DFT results

HfO2 (hafnium oxide) (space group Pca21), complex of a Mg-for-Hf substitution and a Si-for-Hf substitution | HSE06 hybrid DFT | binding energy (positive if they attract) (Fermi level at mid-gap) 0.35 eV
4H-SiC (space group P63mc), Ga on Si's site next to Ga on Si's site | HSE06 hybrid DFT | binding energy (positive if they attract) (Fermi level at the valence band's top) 0.22 eV | binding energy (positive if they attract) (Fermi level at mid-gap) -0.56 eV | binding energy (positive if they attract) (Fermi level at the conduction band's bottom) -0.56 eV | binding energy (positive if they attract) (between neutral defects) 0.22 eV